According to DFT-PBE, Be2Zn3S2Te3 (Cm, No. 8) has a unit-cell volume (20 atoms) of 463.0 Å³. At the r2SCAN+rVV10 level, PbCe4S8 (C2/m, No. 12) shows a unit-cell volume (Z = 2) of 778.7 Å³. At the DFT (r2SCAN) level, Hg3Se2Te (P3m1) shows a unit-cell volume of 189.0 Å³ and a number of atoms in the cell of 6. According to DFT (r2SCAN), orthorhombic copper germanide has a unit-cell volume of 98.96 Å³ and a number of formula units Z of 2. According to DFT-PBEsol, Mn3Cu2Cd3 (Immm, No. 71) has a unit-cell volume of 245.8 Å³ and a number of formula units Z of 2. At the DFT-PBEsol level, ScW5 (P2/m, No. 10) shows a unit-cell volume of 96.55 Å³, a number of formula units Z of 1 and a volume per atom of 16.09 Å³. According to DFT-PBEsol, Zr2ZnSi (Amm2) has a unit-cell volume of 143.5 Å³ and a number of formula units Z of 2. According to DFT (r2SCAN), V6Au2Al2C3 (P-3m1, No. 164) has a unit-cell volume (Z = 1) of 162.1 Å³.